monoclinic copper(II) niobate [P2_1/c]; r2SCAN; stiffness coefficient c44 43.8 GPa; stiffness coefficient c55 72.0 GPa; stiffness coefficient c66 78.3 GPa; stiffness coefficient c15 27.0 GPa; stiffness coefficient c25 14.7 GPa; stiffness coefficient c35 14.1 GPa
Li4Au2Te3 (0001) surface [P-3m1]; r2SCAN+D4; surface energy σ 0.24 J/m²
manganese diselenide [Pnnm]; r2SCAN+rVV10; magnetization M 0.00 Bohr magnetons per atom; vs measured: MnSe2 (P-3m1): saturation moment per atom 1.3 μB (monolayer, film, approximate, MBE-grown on GaSe-seeded GaAs)
Zr4BiSbAs2 [P-6m2]; r2SCAN; density of states at the Fermi level 0.28 per eV per atom
baddeleyite-type hafnium dioxide, Ca_Hf-Sr_Hf complex; HSE06 (remark: the host may rearrange around Ca_Hf–Sr_Hf(0); the host may rearrange around Ca_Hf(0); the host may rearrange around Sr_Hf(+2)); pairing energy (Fermi level at the host's own trapped hole's level, > 0 is attractive) -0.15 eV
CdHg4STe4 (100) surface [Imm2], t_film = 9.0 Å; HSE12s; theoretical band gap 1.49 eV
VRuCoPt [Pmmm]; MACE-MPA-0 (machine-learned potential); Debye temperature from elastic constants 470.4 K
ordered inverse spinel dizinc stannate [P4_122]; HSE06; theoretical band gap 3.26 eV
silicon nitride (10-10) (P6_3/m) covered by Co2MnSi (110) (Fm-3m); r2SCAN+rVV10 (remark: this method failed a lab check: work of separation); work of separation W_sep 2.63 J/m²
tetragonal lanthanum oxide chloride (103) surface [P4/nmm], Cl termination above LaO, from the bulk band edges; r2SCAN; surface electron affinity χ 1.85 eV
ordered Hf0.75Ti0.25C [Pm-3m]; r2SCAN; interband ε2 at 3 eV 12; interband ε2 at 5 eV 10
C14H5AsO5S2W [P-1]; r2SCAN+rVV10; average QTAIM atomic volume of W 14.0 Å³; average QTAIM atomic volume of H 6.5 Å³; average QTAIM atomic volume of C 11.3 Å³; average QTAIM atomic volume of As 21.5 Å³; average QTAIM atomic volume of O 19.8 Å³; average QTAIM atomic volume of S 25.0 Å³
Ca4HfTi3Si4O20 (11-1) surface [P-1]; r2SCAN; surface ionisation energy 6.75 eV
silver selenate (011) (Fddd)/lanthanum yttrium oxide (100) (Pnma) heterointerface; r2SCAN+rVV10 with HSE06 band edges; hole barrier from the film into the substrate -0.35 eV; electron barrier from the substrate into the film -4.67 eV
TiVMn [Imma]; r2SCAN; log-log slope of magnetic moment versus volume 2.78; bulk modulus 109 GPa
CaAcAsTe [R3m]; HSE06; theoretical band gap 1.45 eV